Computed values

Compound; Method; Remark; Result
cubic ZrRu(110) on hexagonal WC(10-11), lattice match 2; r2SCAN+rVV10; -; "ideal work of separation 4.56 J/m^2; minimum interfacial distance 2.35 Å; ΔΦ (ZrRu relative to WC) 0.0561 eV"
R3m Ga3PO7(11-20) on P-3m1 Tm2O2S(0001); r2SCAN+rVV10; -; "ideal work of separation 1.79 J/m^2; minimum interfacial distance 1.83 Å"
hexagonal YSi2(11-20) on tetragonal CdZnTe2(100) [zincblende (110)], lattice match 3; r2SCAN+rVV10; this method failed a lab check: work of separation; ideal work of separation 0.454 J/m^2
Pm-3m SrMg(110) on C2/c GdNbO4(110); r2SCAN+rVV10; this method failed a lab check: work of separation; ideal work of separation 1.25 J/m^2
cubic V3Sb(100) on rhombohedral Cs2O(0001); r2SCAN+rVV10; this method failed a lab check: work of separation; ideal work of separation 0.44 J/m^2
cubic MgAg(111) on hexagonal Ru(0001); r2SCAN+rVV10; -; "ideal work of separation 2.86 J/m^2; minimum interfacial distance 2.65 Å; ΔΦ (MgAg relative to Ru) -1.69 eV"
rhombohedral Ga2O3(0001) on monoclinic In2Ge2O7(010); r2SCAN+rVV10; -; "ideal work of separation 1.97 J/m^2; minimum interfacial distance 1.85 Å; interfacial dipole energy -0.21 eV"
Pnnm CrB4(101) on Pm-3m ZrIr3(100); r2SCAN+rVV10; -; "ideal work of separation 5.28 J/m^2; minimum interfacial distance 2.18 Å; ΔΦ (CrB4 relative to ZrIr3) 0.563 eV"